Q: What does r²SCAN+U give for Sr2LaMoO6 (P21/c)?
A: The lattice vibrational entropy at 50 K is 23 J/(mol K), the lattice vibrational entropy at 100 K is 74 J/(mol K), the lattice vibrational entropy at 200 K is 173 J/(mol K), the lattice vibrational entropy at 298 K is 250 J/(mol K), the lattice vibrational entropy at 600 K is 408 J/(mol K) and the lattice vibrational entropy at 1000 K is 531 J/(mol K).

Q: What does r2SCAN meta-GGA give for Ta2Nb10RhAu3 (Pmmm)?
A: The convex hull distance ΔE_hull is 17 meV/atom, the atomisation energy per atom is 6.17 eV atom⁻¹, the total density of states (TDOS) at EF is 1.33 per eV per atom, the Sommerfeld constant without mass enhancement is 50.1 mJ/(mol K²), the D_calc is 11.73 g/cm^3 and the DFT+SOC formation energy is -0.201 eV atom⁻¹.

Q: What does r2SCAN meta-GGA give for LiRhH₃ (Pm3̄m)?
A: The convex hull distance ΔE_hull is 0.0 meV/atom, the atomisation energy per atom is 3.17 eV atom⁻¹, the total density of states (TDOS) at EF is 0.12 per eV per atom, the Sommerfeld constant without mass enhancement is 1.45 mJ/(mol K²) and the D_calc is 4.77 g/cm^3.

Task: estimate the DFT (PBEsol) result for BaGaBi (P3m1).
Answer: wavenumber of the lowest-lying optical phonon at the Brillouin zone centre (negative if imaginary) 89.19 cm^-1, direction-averaged CLTE at 300 K 16.72 ×10⁻⁶ K⁻¹, macroscopic Grüneisen parameter at 300 K 1.426, isobaric heat capacity at 300 K 74.97 J/(mol K) and entropy at 298.15 K 144.60 J/(mol K)

Task: estimate the r2SCAN meta-GGA result for BaPd₂AsP (I4/mmm).
Answer: convex hull distance ΔE_hull 15 meV/atom, atomisation energy per atom 4.16 eV atom⁻¹, total density of states (TDOS) at EF 0.32 per eV per atom, Sommerfeld constant without mass enhancement 3.80 mJ/(mol K²) and D_calc 7.37 g/cm^3

Q: What does PBEsol+DMFT give for BaTi2Ir2 (I4/mmm)?
A: The Sommerfeld coefficient is 13.020 mJ/(mol K²).

Task: estimate the r2SCAN meta-GGA result for HfZn₁₆ (Cmcm).
Answer: convex hull distance ΔE_hull 6 meV/atom, atomisation energy per atom 1.83 eV atom⁻¹, total density of states (TDOS) at EF 0.22 per eV per atom, Sommerfeld constant without mass enhancement 8.7 mJ/(mol K²), D_calc 8.08 g/cm^3 and DFT+SOC formation energy -0.074 eV atom⁻¹

Task: estimate the r2SCAN meta-GGA result for LaY₂Zr (R3m).
Answer: convex hull distance ΔE_hull 104 meV/atom, atomisation energy per atom 4.36 eV atom⁻¹, total density of states (TDOS) at EF 1.05 per eV per atom, Sommerfeld constant without mass enhancement 9.92 mJ/(mol K²) and D_calc 5.43 g/cm^3

Task: estimate the PBEsol+DMFT at 600 K with a fixed double counting result for V2Ru3In (P-3m1) (double counting: fixed, bands: pbesol, kelvin: 600).
Answer: DMFT magnetic-ion character of the band-edge states (lesser of the two edge values, 0 if there is no gap or a broad band defines it) 0.00 % and electronic heat capacity coefficient by DMFT 19.38 mJ/(mol K²)

Q: What does r2SCAN meta-GGA give for La₃Ga₃Al (C2/m)?
A: The convex hull distance ΔE_hull is 21 meV/atom, the atomisation energy per atom is 4.08 eV atom⁻¹, the total density of states (TDOS) at EF is 0.57 per eV per atom, the Sommerfeld constant without mass enhancement is 9.38 mJ/(mol K²) and the D_calc is 5.95 g/cm^3.

As measured, Ba (P63/mmc) has a heat capacity of 26.4 J/(mol K) (II, 298 K). As measured, Ba (Im-3m) has a linear thermal expansion coefficient of 18 10⁻⁶/K (350 K) and a linear thermal expansion coefficient of 18 10⁻⁶/K (273 to 373 K). As measured, Ba (bcc, Im-3m) has a linear thermal expansion coefficient of 19.5 10⁻⁶/K (273 to 373 K) and a Grüneisen parameter of 0.9.
Q: What does DFT (PBEsol) give for hexagonal close-packed barium metal (Ba) (unrelaxed symmetry: Cmcm)?
A: The wavenumber of the lowest-lying optical phonon at the Brillouin zone centre (negative if imaginary) is 27.87 cm^-1, the direction-averaged CLTE at 300 K is 17.85 ×10⁻⁶ K⁻¹, the basal-plane linear expansion coefficient α⊥ at 300 K is 16.82 ×10⁻⁶ K⁻¹, the CTE ∥ c at 300 K is 19.91 ×10⁻⁶ K⁻¹, the macroscopic Grüneisen parameter at 300 K is 0.608 and the isobaric heat capacity at 300 K is 26.20 J/(mol K).

Task: estimate the r²SCAN+U result for CoInF₆ (P1̄).
Answer: heat capacity Cv at 50 K 33.6 J/(mol K), heat capacity Cv at 100 K 84.0 J/(mol K), heat capacity Cv at 200 K 142.4 J/(mol K), heat capacity Cv at 298 K 168.0 J/(mol K), heat capacity Cv at 600 K 190.4 J/(mol K) and heat capacity Cv at 1000 K 196.0 J/(mol K)

Task: estimate the PBEsol+DMFT result for AgNi (P4/mmm).
Answer: Sommerfeld coefficient 21.52 mJ/(mol K²)

Task: estimate the r2SCAN meta-GGA result for Sc₂Ni₂Ge (C2/c).
Answer: convex hull distance ΔE_hull 45 meV/atom, atomisation energy per atom 4.91 eV atom⁻¹, total density of states (TDOS) at EF 0.59 per eV per atom, Sommerfeld constant without mass enhancement 6.95 mJ/(mol K²) and D_calc 5.96 g/cm^3

Experiment gives MgF2 (tetragonal, P42/mnm) a standard entropy of 57 J/(mol K).
Q: What does r2SCAN meta-GGA give for magnesium difluoride (MgF₂) (Pbcn)?
A: The lattice vibrational entropy at 50 K is 1.5 J/(mol K), the lattice vibrational entropy at 100 K is 9.6 J/(mol K), the lattice vibrational entropy at 200 K is 33.6 J/(mol K), the lattice vibrational entropy at 298 K is 55.2 J/(mol K), the lattice vibrational entropy at 600 K is 101.7 J/(mol K) and the lattice vibrational entropy at 1000 K is 138.6 J/(mol K).

Q: What does r2SCAN meta-GGA give for LaCoSb₂ (P4/nmm)?
A: The convex hull distance ΔE_hull is 85 meV/atom, the atomisation energy per atom is 4.17 eV atom⁻¹, the total density of states (TDOS) at EF is 0.42 per eV per atom, the Sommerfeld constant without mass enhancement is 3.92 mJ/(mol K²), the D_calc is 7.39 g/cm^3 and the DFT+SOC formation energy is -0.730 eV atom⁻¹.

Q: What does r2SCAN meta-GGA give for USnN (P4/nmm)?
A: The convex hull distance ΔE_hull is 0.0 meV/atom, the atomisation energy per atom is 5.61 eV atom⁻¹, the total density of states (TDOS) at EF is 0.54 per eV per atom, the Sommerfeld constant without mass enhancement is 3.84 mJ/(mol K²), the D_calc is 9.98 g/cm^3 and the DFT+SOC formation energy is -1.139 eV atom⁻¹.

Task: estimate the r2SCAN meta-GGA result for ZrNbCo (Fddd).
Answer: convex hull distance ΔE_hull 117 meV/atom, atomisation energy per atom 5.71 eV atom⁻¹, total density of states (TDOS) at EF 0.97 per eV per atom, Sommerfeld constant without mass enhancement 6.87 mJ/(mol K²) and D_calc 8.10 g/cm^3

Task: estimate the r2SCAN meta-GGA result for Fe₃Pd₆Pt (P2₁/m).
Answer: convex hull distance ΔE_hull 68 meV/atom, atomisation energy per atom 4.55 eV atom⁻¹, total density of states (TDOS) at EF 0.54 per eV per atom, Sommerfeld constant without mass enhancement 12.7 mJ/(mol K²), D_calc 11.53 g/cm^3 and DFT+SOC formation energy -0.123 eV atom⁻¹

Q: What does r²SCAN+rVV10 give for a-(ZnO)₀.₆₂₄(GeO₂)₀.₂₃₇(In₂O₃)₀.₀₇₅(SnO₂)₀.₀₆₅ (remark: a learned potential made the glass)?
A: The vibrational contribution to the entropy at 300 K is 2.65 k_B per atom and the energy of zero-point motion is 64.4 meV/atom.

Task: estimate the r2SCAN meta-GGA result for MgIn₂P₂ (P6₃/mmc).
Answer: lattice vibrational entropy at 50 K 21.5 J/(mol K), lattice vibrational entropy at 100 K 60.5 J/(mol K), lattice vibrational entropy at 200 K 125.5 J/(mol K), lattice vibrational entropy at 298 K 170.5 J/(mol K), lattice vibrational entropy at 600 K 254.5 J/(mol K) and lattice vibrational entropy at 1000 K 317.5 J/(mol K)

Q: What does harmonic phonons in HSE06 (with PBEsol+U's Born charges) give for SnV₂O₆ (P3̄1m)?
A: The phonon entropy at 298 K calculated with the HSE06 hybrid functional is 139.5 J/(mol K), the heat capacity at 298 K in the harmonic approximation (HSE06) is 161.1 J/(mol K), the upper edge divided by lower edge of the lowest-frequency gap in the HSE06 phonon spectrum (set to 1 without a gap) is 1.01, the ω_max(Γ) (HSE06, no LO-TO splitting) is 764 cm^-1, the HSE06 imaginary soft-mode frequency (most negative value, 0 if none) is 0 cm^-1 and the lowest zone-center optical phonon frequency (HSE06, imaginary shown as negative) is 107 cm^-1.

Task: estimate the r²SCAN+U result for Mg₂Ta₂VO₈ (C2/c).
Answer: heat capacity Cv at 50 K 29 J/(mol K), heat capacity Cv at 100 K 87 J/(mol K), heat capacity Cv at 200 K 186 J/(mol K), heat capacity Cv at 298 K 240 J/(mol K), heat capacity Cv at 600 K 298 J/(mol K) and heat capacity Cv at 1000 K 315 J/(mol K)

Q: What does r2SCAN meta-GGA give for Sr₂Pt₃AgGa₄ (P4̄m2)?
A: The convex hull distance ΔE_hull is 8 meV/atom, the atomisation energy per atom is 4.28 eV atom⁻¹, the total density of states (TDOS) at EF is 0.48 per eV per atom, the Sommerfeld constant without mass enhancement is 11.4 mJ/(mol K²), the D_calc is 9.43 g/cm^3 and the DFT+SOC formation energy is -0.779 eV atom⁻¹.